Simulation summary

Formula  Symmetry  Theory  Result
Mo4S5Te3  Pm  PET-MAD-S 1.6+D3(BJ) (machine-learned potential)  volume of the unit cell 247.9 Å³; number of formula units Z 1
Ga2Al2Te5S  Cm  r²SCAN+D3(BJ)  volume of the unit cell 564.3 Å³; number of formula units Z 2
AgAlS2  R-3m  vdW-DF2  volume of the unit cell (hexagonal axes) 256.1 Å³; number of formula units Z 3
Ti3Co2Ni  C2/c  MACE-MPA-0 (machine-learned potential)  volume of the unit cell (24 atoms) 324.9 Å³; volume per atom 13.54 Å³
D019 MoCo3  P63/mmc  PBEsol  volume of the unit cell (Z = 2) 88.62 Å³
Ti2O3  Immm  r2SCAN  volume of the unit cell 105.3 Å³; number of formula units Z 2
Ca4VO5  R-3m  r²SCAN+U+rVV10  volume of the unit cell (hexagonal axes) 766.8 Å³; number of formula units Z 6
CuGaAsBr  I212121  PET-MAD-S 1.6 (machine-learned potential)  volume of the unit cell (Z = 4) 378.1 Å³; volume per atom 23.63 Å³
Ga7As3Sb4  R3  r2SCAN  volume of the unit cell (hexagonal axes, 42 atoms) 1097 Å³; volume per atom 26.11 Å³
Ca15HfSn16O48  R3  B3LYP  volume of the unit cell (hexagonal axes, Z = 3) 3290 Å³; volume per atom 13.71 Å³
Ba3ZrTi2O9  P4mm  PET-OMat-S (machine-learned potential)  volume of the unit cell (Z = 1) 209.6 Å³
FePdTe4  P2/m  r²SCAN+rVV10  volume of the unit cell 147.4 Å³; number of formula units Z 1; volume per atom 24.56 Å³
BaLaCuO2(BO3)  P4bm  r2SCAN  volume of the unit cell (Z = 2) 233.5 Å³
NiWMoAl  F-43m  PBE  volume of the unit cell 232.8 Å³; number of formula units Z 4
Sr2NaLaIr  P4/mmm  BLYP  volume of the unit cell (5 atoms) 204.1 Å³
GeO2  Cc  MACE-MPA-0 (machine-learned potential)  volume of the unit cell (Z = 8) 412.6 Å³; volume per atom 17.19 Å³
In4Sb3As  P-43m  LDA  volume of the unit cell (8 atoms) 257.3 Å³
K2TiGeS5  Cmc21  r²SCAN+rVV10  volume of the unit cell (36 atoms) 869.8 Å³
Nb3Cr  P4/mmm  WC  volume of the unit cell 63.89 Å³; number of atoms in the cell 4
LaYO4  Cm  LC-ωPBE+SOC  volume of the unit cell 168.4 Å³; number of atoms in the cell 12
Ti2Fe3Si  R-3m  r2SCAN  volume of the unit cell (hexagonal axes) 232.9 Å³; number of atoms in the cell 18
YTi2AlC  P4/mmm  PBEsol  volume of the unit cell 84.08 Å³; number of atoms in the cell 5; volume per atom 16.82 Å³
Gd3ZnO  Pm-3m  r2SCAN  volume of the unit cell 108.9 Å³; number of formula units Z 1
Zn2InGa3O8  R-3m  SevenNet-0 (machine-learned potential)  volume of the unit cell (hexagonal axes) 480.6 Å³; number of atoms in the cell 42; volume per atom 11.44 Å³